According to r2SCAN+rVV10, Sr3Ag4Sb4 (Immm) has a perceptual lightness L* of 72, an a* value of -3, a yellowness (b*) of -3 and a chroma C* of 4.

According to r2SCAN, Bi2InS4 (Pbam) has a perceptual lightness L* of 66, an a* value of -5, a yellowness (b*) of -9 and a chroma C* of 10.

According to r2SCAN, Sc6Ru5Ag (Immm) has a perceptual lightness L* of 73, an a* value of 1, a yellowness (b*) of 6 and a chroma C* of 7.

At the r2SCAN level, Ag3ZnAl4 (Immm) shows a perceptual lightness L* of 87, an a* value of -1, a yellowness (b*) of -1 and a chroma C* of 1.

According to r2SCAN, TiNbGaAl (Pmmm) has a perceptual lightness L* of 75, an a* value of 4, a yellowness (b*) of 3 and a chroma C* of 5.

According to r2SCAN, Pd4AgZn15 (P4/mmm) has a perceptual lightness L* of 86, an a* value of -1, a yellowness (b*) of 6 and a chroma C* of 6.

According to r2SCAN, VZn (P4/mmm) has a perceptual lightness L* of 78, an a* value of 0.00, a yellowness (b*) of -7 and a chroma C* of 7.

According to r2SCAN, Zn3Ga2Sn (C2/m) has a perceptual lightness L* of 92, an a* value of 1, a yellowness (b*) of 0.00 and a chroma C* of 1.

According to r2SCAN, Hf3Pd3Al2 (P63/mcm) has a perceptual lightness L* of 79, an a* value of -4, a yellowness (b*) of 2 and a chroma C* of 4.

According to r2SCAN, Ba3Rh4Ge4 (I-43m) has a perceptual lightness L* of 72, an a* value of -2, a yellowness (b*) of 0.00 and a chroma C* of 2.

At the r2SCAN level, Sc3IrIn3Ge2 (P-62m) shows a perceptual lightness L* of 75, an a* value of 4, a yellowness (b*) of -4 and a chroma C* of 6.

According to r2SCAN, Mg4Pd3Ga (P4/mmm) has a perceptual lightness L* of 89, an a* value of -3, a yellowness (b*) of 9 and a chroma C* of 9.